Computed values

We ran MACE-MPA-0 (machine-learned potential) on LaPt2Al2B [P4/mmm, #123] and found that its lowest optical phonon at the zone centre (negative if imaginary) is -55.01 cm⁻¹.

We ran PET-OMat-S (machine-learned potential) on NbB4 [Immm, #71] (cell parameters taken from CrB4) and found that its lowest optical phonon at the zone centre (negative if imaginary) is 433.7 cm⁻¹.

We ran DFT-r2SCAN on Na2TlPSe4 [I-42m, #121] (4 GPa) and found that its lowest optical phonon at the zone centre (negative if imaginary) is 12.11 cm⁻¹, its mean electronic relative permittivity is 6.094, its long-wavelength refractive index (mean over directions) is 2.469 and its birefringence (extraordinary less ordinary index) is 0.156.

When Au3Ag2 [C2/m, #12] (-1.2% equibiaxial strain in (001)) is calculated with DFT-PBEsol, the lowest optical phonon at the zone centre (negative if imaginary) is 60.77 cm⁻¹.

When ordered In0.4Al0.6P [I-4m2, #119] (1 GPa) is calculated with DFT-PBEsol, the lowest optical phonon at the zone centre (negative if imaginary) is 57.57 cm⁻¹.

We ran DFT-PBEsol on Y4CuO7 [C2/m, #12] and found that its lowest optical phonon at the zone centre (negative if imaginary) is 102.6 cm⁻¹.

We ran SevenNet-0 (machine-learned potential) on Ni5AgSe [P4/mmm] and found that its lowest optical phonon at the zone centre (negative if imaginary) is 88.87 cm⁻¹.

We ran PET-OMAD-S (machine-learned potential) on Sc3GeS2 [P-3m1, #164] and found that its lowest optical phonon at the zone centre (negative if imaginary) is 136.9 cm⁻¹.

When MgHg2Zn2Se5 [I-4m2, #119] is calculated with DFT-r2SCAN, the lowest optical phonon at the zone centre (negative if imaginary) is 20.84 cm⁻¹, the mean lattice thermal conductivity at 300 K is 1.481 W/(m K), the lattice thermal conductivity across the c axis at 300 K is 1.812 W/(m K) and the mean lattice thermal conductivity at 300 K with a single isotope of each element is 1.505 W/(m K).

We ran PET-OMat-S (machine-learned potential) on Cu3N [P6_322, #182] (cell parameters taken from Ni3N) and found that its lowest optical phonon at the zone centre (negative if imaginary) is 67.36 cm⁻¹.

When monoclinic Ba2BiTaO6 is calculated with DFT-PBEsol, the lowest optical phonon at the zone centre (negative if imaginary) is 62.29 cm⁻¹.

We ran r²SCAN+D3(BJ) on SeOF2 [P2_1/m, #11] (1 GPa) and found that its lowest optical phonon at the zone centre (negative if imaginary) is 67.88 cm⁻¹.

We ran DFT-PBEsol on ordered AlP0.5As0.5 [P-4m2, #115] (8 GPa) and found that its lowest optical phonon at the zone centre (negative if imaginary) is 89.61 cm⁻¹.

When NaAgPo [P4/nmm, #129] is calculated with DFT-r2SCAN, the lowest optical phonon at the zone centre (negative if imaginary) is 10.15 cm⁻¹.

When V2Al [Cmcm, #63] is calculated with DFT-HSE06, the lowest optical phonon at the zone centre (negative if imaginary) is -127.1 cm⁻¹.

We ran DFT-HSE06 on Be2HgZnTe4 [Cm] and found that its lowest optical phonon at the zone centre (negative if imaginary) is 30.64 cm⁻¹.

We ran DFT-HSE06 on Au5Pt3 [P4/mmm, #123] and found that its lowest optical phonon at the zone centre (negative if imaginary) is 29.84 cm⁻¹.

When PtPdIn [C2/m, #12] ([010]–[001] shear strain: +5.4%) is calculated with DFT-r2SCAN, the lowest optical phonon at the zone centre (negative if imaginary) is 67.91 cm⁻¹.

When V3C2N [Immm] (+1.5% biaxial strain in the (001) plane, other dimensions held) is calculated with GFN1-xTB (tight binding), the lowest optical phonon at the zone centre (negative if imaginary) is 164.5 cm⁻¹.

When SrLaSi4 [I-4m2, #119] is calculated with DFT-PBEsol, the lowest optical phonon at the zone centre (negative if imaginary) is 119.9 cm⁻¹, the resistivity from phonons at 300 K (in the basal plane) is 25.18 μΩ cm, the resistivity from phonons at 300 K (along c) is 52.51 μΩ cm, the electron-phonon coupling constant λ is 0.483 and the electrons' mean free path at 300 K is 6.651 nm.

We ran DFT-PBEsol on TiMo2Al [Ama2] and found that its lowest optical phonon at the zone centre (negative if imaginary) is 118.6 cm⁻¹, its electron-phonon coupling constant λ is 0.892 and its electrons' mean free path at 300 K is 1.643 nm.

We ran DFT-HSE06 on Mn [R-3m] (remark: doubtful: the cells may differ in a second way, such as a distortion that only some of them made, so their differences needn't come from the stated change) and found that its lowest optical phonon at the zone centre (negative if imaginary) is 45.74 cm⁻¹.

When MgTaF6 [Fm-3m, #225] is calculated with PET-OMat-S (machine-learned potential), the lowest optical phonon at the zone centre (negative if imaginary) is -30.96 cm⁻¹.

When LiSrP [P-6m2, #187] is calculated with DFT-r2SCAN, the lowest optical phonon at the zone centre (negative if imaginary) is 131.1 cm⁻¹.

We ran DFT-PBEsol on Rb2PdF3Cl [Amm2] (+4.5% shear strain between [001] and [010]) and found that its lowest optical phonon at the zone centre (negative if imaginary) is 65.10 cm⁻¹.

We ran DFT-HSE06 on Hf2N2Se [P6_3/mmc, #194] (+1.5% equibiaxial strain in (0001)) and found that its lowest optical phonon at the zone centre (negative if imaginary) is 51.16 cm⁻¹.

When ordered W0.25Mo0.75S2 [P-6m2, #187] ([1-100]–[0001] shear strain: +3.38%) is calculated with r²SCAN+D3(BJ), the lowest optical phonon at the zone centre (negative if imaginary) is 14.01 cm⁻¹.

We ran DFT-HSE06 on Zn3Mg2STe4 [R3m, #160] (cell parameters taken from Cd3Mg2STe4) and found that its lowest optical phonon at the zone centre (negative if imaginary) is -33.37 cm⁻¹.

When Ba2AuO2Cl [R-3m, #166] is calculated with DFT-PBEsol, the lowest optical phonon at the zone centre (negative if imaginary) is 42.49 cm⁻¹, the mean electronic relative permittivity is 3.787, the mean lattice thermal conductivity at 300 K is 2.484 W/(m K), the lattice thermal conductivity across the c axis at 300 K is 2.749 W/(m K), the lattice thermal conductivity along the c axis at 300 K is 1.954 W/(m K) and the mean lattice thermal conductivity at 300 K with a single isotope of each element is 2.496 W/(m K).

We ran DFT-r2SCAN on In5Te2Se2S [R3m, #160] and found that its lowest optical phonon at the zone centre (negative if imaginary) is 29.48 cm⁻¹.

We ran DFT-PBEsol on ordered Mg0.5Hg0.5S [I-42d, #122] and found that its lowest optical phonon at the zone centre (negative if imaginary) is 35.10 cm⁻¹.

When LuInNb2O8 [Cm, #8] is calculated with DFT-PBEsol, the lowest optical phonon at the zone centre (negative if imaginary) is 61.65 cm⁻¹, the mean electronic relative permittivity is 4.495 and the long-wavelength refractive index (mean over directions) is 2.120.